Formula  Symmetry  Functional  Remark  Magnetic moment [μB per formula unit]
L12 Fe3Ni  Pm-3m  DFT-PBEsol  -  6.19
Ca3Sn2Se5  R-3m  r2SCAN+rVV10  -  0.00
rhombohedral Al1 Si1 Te1  R-3m  r2SCAN+rVV10  -  0.00
Zn12WMo11O48  C2  r2SCANh  -  0.00
monoclinic lithium vanadium oxide (LiV3O6)  P21/c  DFT-r2SCAN  -  4.0
orthorhombic OsF5 (osmium pentafluoride)  C2221  r2SCAN+rVV10  -  0.00
trigonal tantalum tungsten carbide (Ta5WC3)  P3m1  DFT-r2SCAN  -  0.00
NbTiO4  I-4m2  DFT-PBE  -  0.68
Sc2OsPb  P4/mmm  DFT-r2SCAN  -  0.00
Gd6PuO12  R-3  r2SCAN+U  -  0.00
rhombohedral intermetallic CoPtNi2  R-3m  vdW-DF  another spin order may be lower  3.43
trigonal intermetallic Sr3NiCu2  P-3m1  DFT-r2SCAN  the magnetic order is undecided  0.17
monoclinic Na3CoF6 (sodium hexafluorocobaltate(III))  P21/c  DFT-r2SCAN  -  0.00
tetragonal intermetallic RuIr8  I4/mmm  DFT-r2SCAN  -  0.00
monoclinic Ge1 Hg2 Se2 Te2  C2  r2SCAN+rVV10  -  0.00
tetragonal intermetallic YbAg4  I4/m  DFT-r2SCAN  the magnetic order is undecided  0.00